Formula  Symmetry  Case  Method  Remark  Result
diamond cubic silicon  -  substitutional Bi next to substitutional Al  HSE06  -  binding energy (positive means attraction) for p-type limit, E_F = E_v 0.66 eV; binding energy (positive means attraction) for E_F = E_v + E_g/2 0.66 eV; binding energy (positive means attraction) for n-type limit, E_F = E_c 0.62 eV; binding energy (positive means attraction) for neutral pair from neutral constituents 1.76 eV
4H-silicon carbide  -  interstitial F next to a Be-on-Si substitution  r2SCAN  Be_Si–F_i can rearrange into a lower defect  binding energy (positive means attraction) for (Be_Si-F_i) (q = 0) from Be_Si (q = -1) + F_i (q = +1) 2.73 eV; binding energy (positive means attraction) for (Be_Si-F_i) (q = -1) from Be_Si (q = -2) + F_i (q = +1) 2.84 eV; binding energy (positive means attraction) for (Be_Si-F_i) (q = -3) from Be_Si (q = -2) + F_i (q = -1) -0.88 eV
wurtzite aluminum nitride  P63mc  interstitial H next to a B-on-Al substitution  HSE06  -  binding energy (positive means attraction) for p-type limit, E_F = E_v 0.98 eV; binding energy (positive means attraction) for E_F = E_v + E_g/2 1.52 eV; binding energy (positive means attraction) for n-type limit, E_F = E_c 0.12 eV; binding energy (positive means attraction) for neutral pair from neutral constituents 1.24 eV
cubic yttrium oxide  -  interstitial H next to the Y vacancy  HSE06  -  binding energy (positive means attraction) for (V_Y-H_i) (q = -2) from V_Y (q = -3) + H_i (q = +1) 1.95 eV; binding energy (positive means attraction) for (V_Y-H_i) (q = -4) from V_Y (q = -3) + H_i (q = -1) -0.91 eV
zinc blende SiGe  F-43m  interstitial O next to the Ge vacancy, alloy in an ordered configuration  r2SCAN  the host may rearrange around v_Ge–O_i(-1); v_Ge–O_i can rearrange into a lower defect; v_Ge(-1) can rearrange into a lower defect  binding energy (positive means attraction) for (V_Ge-O_i) (q = -1) from V_Ge (q = -1) + O_i (q = 0) 2.44 eV
baddeleyite (zirconia)  -  Ge-on-Zr substitution next to a C-on-O substitution  HSE06  the host may rearrange around C_O–Ge_Zr(+6); C_O–Ge_Zr(+6) may not be converged; C_O(+6) may not be converged  binding energy (positive means attraction) for (C_O-Ge_Zr) (q = +6) from C_O (q = +6) + Ge_Zr (q = 0) 1.00 eV
α-quartz silica  P3221  interstitial H next to a S-on-O substitution  HSE06  -  binding energy (positive means attraction) for E_F = E_v + E_g/2 0.37 eV; binding energy (positive means attraction) for n-type limit, E_F = E_c 0.57 eV; binding energy (positive means attraction) for neutral pair from neutral constituents 0.11 eV
rutile GeO2  P42/mnm  vacancy of O next to interstitial H  HSE06  the atom fills the vacancy  binding energy (positive means attraction) for (V_O-H_i) (q = +1) from V_O (q = 0) + H_i (q = +1) 1.32 eV
rhombohedral lanthanum aluminate  R-3c  Si-on-Al substitution next to a N-on-O substitution  HSE06  -  binding energy (positive means attraction) for neutral pair from neutral constituents 3.89 eV
alpha-Al2O3  R-3c  Hf on Al's site next to La on Al's site  r2SCAN  -  binding energy (positive means attraction) for (Hf_Al-La_Al) (q = +2) from Hf_Al (q = +1) + La_Al (q = +1) 0.03 eV; binding energy (positive means attraction) for (Hf_Al-La_Al) (q = +1) from Hf_Al (q = +1) + La_Al (q = 0) 0.41 eV; binding energy (positive means attraction) for (Hf_Al-La_Al) (q = 0) from Hf_Al (q = 0) + La_Al (q = 0) 0.61 eV; binding energy (positive means attraction) for (Hf_Al-La_Al) (q = -1) from Hf_Al (q = -1) + La_Al (q = 0) 0.79 eV
monoclinic hafnium oxide  -  In-on-Hf substitution next to a C-on-O substitution  PBE0  the host may rearrange around C_O–In_Hf(+5); the host may rearrange around C_O(+6); C_O(+6) may not be converged  binding energy (positive means attraction) for (C_O-In_Hf) (q = +5) from C_O (q = +6) + In_Hf (q = -1) 1.97 eV
Si2N2O  Cmc21  F on O's site next to a vacancy of N  r2SCAN  F_O–v_N(0) can rearrange into a lower defect; F_O–v_N can rearrange into a lower defect; v_N can rearrange into a lower defect  binding energy (positive means attraction) for (F_O-V_N) (q = 0) from F_O (q = +1) + V_N (q = -1) 1.93 eV
zinc blende gallium arsenide  F-43m  interstitial H next to a Sn-on-Ga substitution  HSE06  -  binding energy (positive means attraction) for (Sn_Ga-H_i) (q = +2) from Sn_Ga (q = +1) + H_i (q = +1) -0.36 eV; binding energy (positive means attraction) for (Sn_Ga-H_i) (q = 0) from Sn_Ga (q = +1) + H_i (q = -1) 0.58 eV
A-type lanthanum oxide  -  Ge-on-La substitution next to a Ge-on-La substitution  HSE06  some electrons of Ge_La–Ge_La(-4) may be the host's own; Ge_La–Ge_La(-4) may not be converged; the host may rearrange around Ge_La–Ge_La(-4)  binding energy (positive means attraction) for (Ge_La-Ge_La) (q = -4) from Ge_La (q = -3) + Ge_La (q = -1) -0.05 eV
beta-gallium oxide  -  Ga vacancy next to a Sn-on-Ga substitution  r2SCAN  Sn_Ga–v_Ga(+2) can rearrange into a lower defect; the host may rearrange around Sn_Ga–v_Ga(+2); Sn_Ga–v_Ga can rearrange into a lower defect; v_Ga(+1) can rearrange into a lower defect; the host may rearrange around v_Ga(+1); v_Ga can rearrange into a lower defect  binding energy (positive means attraction) for (Sn_Ga-V_Ga) (q = +2) from Sn_Ga (q = +1) + V_Ga (q = +1) 0.37 eV
InGaZnO4  P2/m  F on O's site next to interstitial F, an ordered alloy  PBE0  F_i(+1) can rearrange into a lower defect; F_i can rearrange into a lower defect  binding energy (positive means attraction) for (F_O-F_i) (q = +2) from F_O (q = +1) + F_i (q = +1) 0.12 eV
HZO (HfZrO4)  Pc  Si-on-Hf substitution next to a La-on-Hf substitution, alloy in an ordered configuration  r2SCAN  La_Hf–Si_Hf(-1) can rearrange into a lower defect  binding energy (positive means attraction) for (La_Hf-Si_Hf) (q = -1) from La_Hf (q = -1) + Si_Hf (q = 0) 0.68 eV
HfSiO4  I41/amd  B on Si's site next to B on Si's site  HSE06  -  binding energy (positive means attraction) for (B_Si-B_Si) (q = -2) from B_Si (q = -1) + B_Si (q = -1) -0.15 eV
bixbyite indium oxide  -  Zn-on-In substitution next to a F-on-O substitution  HSE06  the host may rearrange around Zn_In(+1)  binding energy (positive means attraction) for Fermi level at the host's own trapped hole's level -0.07 eV
cubic boron arsenide  F-43m  Be-on-B substitution next to a Be-on-B substitution  r2SCAN  -  binding energy (positive means attraction) for (Be_B-Be_B) (q = -2) from Be_B (q = -1) + Be_B (q = -1) -0.43 eV
molybdenite (molybdenum disulfide)  P63/mmc  Mo vacancy next to a W-on-Mo substitution  r2SCAN  -  binding energy (positive means attraction) for (W_Mo-V_Mo) (q = 0) from W_Mo (q = 0) + V_Mo (q = 0) 0.08 eV; binding energy (positive means attraction) for (W_Mo-V_Mo) (q = -1) from W_Mo (q = 0) + V_Mo (q = -1) 0.10 eV; binding energy (positive means attraction) for (W_Mo-V_Mo) (q = -2) from W_Mo (q = 0) + V_Mo (q = -2) 0.07 eV
wurtzite gallium nitride  P63mc  Ga vacancy next to a P-on-N substitution  r2SCAN  P_N–v_Ga can rearrange into a lower defect  binding energy (positive means attraction) for (P_N-V_Ga) (q = -1) from P_N (q = 0) + V_Ga (q = -1) 2.36 eV; binding energy (positive means attraction) for (P_N-V_Ga) (q = -2) from P_N (q = 0) + V_Ga (q = -2) 1.93 eV; binding energy (positive means attraction) for (P_N-V_Ga) (q = -3) from P_N (q = 0) + V_Ga (q = -3) 1.20 eV
β-Si3N4  P63/m  C on Si's site next to a vacancy of N  HSE06  C_Si–v_N(-3) can rearrange into a lower defect; C_Si–v_N can rearrange into a lower defect; C_Si(-4) can rearrange into a lower defect; some electrons of C_Si(-4) may be the host's own; C_Si(-4) may not be converged  binding energy (positive means attraction) for n-type limit, E_F = E_c -0.20 eV
cubic magnesium oxide (MgO)  Fm-3m  Ga-on-Mg substitution next to an Al-on-Mg substitution  r2SCAN  -  binding energy (positive means attraction) for (Al_Mg-Ga_Mg) (q = +2) from Al_Mg (q = +1) + Ga_Mg (q = +1) -0.41 eV; binding energy (positive means attraction) for (Al_Mg-Ga_Mg) (q = 0) from Al_Mg (q = +1) + Ga_Mg (q = -1) 0.38 eV
zinc blende indium phosphide  F-43m  O-on-P substitution next to an O-on-P substitution  HSE06  -  binding energy (positive means attraction) for p-type limit, E_F = E_v -0.01 eV; binding energy (positive means attraction) for E_F = E_v + E_g/2 -0.01 eV; binding energy (positive means attraction) for n-type limit, E_F = E_c 0.90 eV; binding energy (positive means attraction) for neutral pair from neutral constituents 0.90 eV
zinc blende gallium phosphide  -  phosphorus–gallium divacancy  r2SCAN  v_Ga can rearrange into a lower defect; v_P can rearrange into a lower defect  binding energy (positive means attraction) for (V_Ga-V_P) (q = +2) from V_Ga (q = 0) + V_P (q = +2) 2.03 eV; binding energy (positive means attraction) for (V_Ga-V_P) (q = +1) from V_Ga (q = 0) + V_P (q = +1) 1.98 eV; binding energy (positive means attraction) for (V_Ga-V_P) (q = 0) from V_Ga (q = -1) + V_P (q = +1) 2.17 eV; binding energy (positive means attraction) for (V_Ga-V_P) (q = -2) from V_Ga (q = -3) + V_P (q = +1) 2.29 eV; binding energy (positive means attraction) for (V_Ga-V_P) (q = -3) from V_Ga (q = -2) + V_P (q = -1) 1.48 eV
2H-tungsten diselenide  P63/mmc  Re-on-W substitution next to a P-on-Se substitution  HSE06  the donor level of Re_W is probably too deep  binding energy (positive means attraction) for p-type limit, E_F = E_v 0.48 eV; binding energy (positive means attraction) for E_F = E_v + E_g/2 0.63 eV; binding energy (positive means attraction) for neutral pair from neutral constituents 1.57 eV